DFT results

1. SnCo₂Ge₂ [P3̄m1, No. 164]: vdW-DF-cx cell volume (Z = 1) 75.59 Å³
2. MnTiLa₂O₆ [Fm3̄m, No. 225]: MACE-MPA-0 (machine-learned potential) volume of the unit cell 512.1 Å³, number of formula units Z 4
3. ordered MnSe₀.₁₂₅Te₀.₈₇₅ [P3m1, No. 156]: r²SCAN+rVV10 (remark: not the ground state) volume of the unit cell 497.4 Å³, number of atoms in the cell 16
4. Au₂VNb [P4/mmm, No. 123]: HSE06 volume of the conventional unit cell (4 atoms) 65.03 Å³
5. La6Mg23Ru [Fm-3m]: r2SCAN volume of the conventional unit cell (120 atoms) 3136 Å³
6. NbW5 [Cmmm]: PET-OMAD-S (machine-learned potential) volume of the unit cell (Z = 2) 191.8 Å³
7. Cu₅Ni₂ [Immm, No. 71]: PBEsol unit cell volume (Z = 2) 153.7 Å³
8. PdAu₂Cr [P4/mmm, No. 123]: vdW-DF-cx unit cell volume (4 atoms) 63.00 Å³, volume per atom 15.75 Å³
9. In₂AgNaSe₄ [I4̄, No. 82]: r²SCAN+rVV10 cell volume (Z = 2) 460.2 Å³
10. TlSr [Pm3̄m, No. 221]: PBEsol conventional cell volume (2 atoms) 65.16 Å³, volume per atom 32.58 Å³
11. LaBaPSe [R3m, No. 160]: r2SCAN unit-cell volume (hexagonal axes, Z = 3) 385.3 Å³
12. SnU [R3̄m, No. 166]: HSE06 (remark: doubtful: it relaxed to a cell whose proportions differ from the given one's by over 8%) volume of the unit cell (hexagonal axes, Z = 3) 155.0 Å³, volume per atom 25.83 Å³
13. PbSiO₃ (lead metasilicate) [Pm3̄m, No. 221]: LDA volume of the conventional unit cell (5 atoms) 49.46 Å³
14. Ca₃SeO₁₀Te₂ [P2₁, No. 4]: r2SCAN unit-cell volume (Z = 2) 499.8 Å³
15. Ca2Mg3Pt2Ga [Cm]: r2SCAN conventional cell volume (16 atoms) 347.7 Å³
16. PbCs₄Cl₆ [R3̄c, No. 167]: r²SCAN+rVV10 cell volume V (hexagonal axes, Z = 6) 2440 Å³
17. Nb₃Te₄ [P6₃/m, No. 176]: SevenNet-0 (machine-learned potential) unit cell volume 370.5 Å³, number of atoms in the cell 14
18. ZnCa₈Ba₇O₁₆ [Pmn2₁, No. 31]: r²SCAN0 cell volume (64 atoms) 1109 Å³
19. ordered AlAs₀.₇₅Sb₀.₂₅ [Cm, No. 8]: MACE-MPA-0+D3(BJ) (machine-learned potential) unit cell volume 383.8 Å³, number of atoms in the cell 16, volume per atom 23.99 Å³
20. Nb₄LaKO₁₂ [Amm2, No. 38]: r2SCAN unit cell volume (Z = 2) 496.8 Å³
21. Ba3SrO4 [Pm-3m]: PET-OMAD-S (machine-learned potential) unit cell volume (8 atoms) 160.0 Å³, volume per atom 20.00 Å³
22. AlSi5Mo2Ru4 [I4/mmm]: PBEsol volume of the conventional unit cell 308.8 Å³, number of formula units Z 2
23. NbMoSSe3 [P3m1]: rev-vdW-DF2 unit-cell volume (6 atoms) 123.3 Å³
24. CoFe₈ [I4/mmm, No. 139]: r²SCAN+rVV10 unit-cell volume 207.5 Å³, number of atoms in the cell 18
25. FeKO₃ [I4₁32, No. 214]: r²SCAN+U cell volume V (Z = 8) 489.6 Å³
26. AlCr₄GeC₂ [P6̄m2, No. 187]: PBEsol volume of the unit cell 86.55 Å³, number of formula units Z 1, volume per atom 10.82 Å³
27. WMoTa₄ [Cmmm, No. 65]: PET-OMat-S (machine-learned potential) volume of the unit cell 209.0 Å³, number of formula units Z 2, volume per atom 17.42 Å³
28. CrNa₂KO₄ [I4̄2m, No. 121]: PET-OMat-S (machine-learned potential) unit cell volume 250.7 Å³, number of atoms in the cell 16
29. Os₂ZrSi₂ [I4/mmm, No. 139]: r2SCAN unit cell volume (Z = 2) 157.6 Å³
30. Al₂Hf₄CN [P3̄m1, No. 164]: optB86b-vdW unit cell volume 128.2 Å³, number of atoms in the cell 8
31. Ti4Mn4VFe3Al4 [P-43m]: PBEsol (remark: doubtful) unit cell volume 203.2 Å³, number of formula units Z 1, volume per atom 12.70 Å³
32. VCo7 [P-6m2]: SevenNet-l3i5 (machine-learned potential) unit cell volume 86.53 Å³, number of formula units Z 1, volume per atom 10.82 Å³